PBE run on rock-salt zirconium mononitride finished: unit cell volume (Z = 4) = 97.86 Å³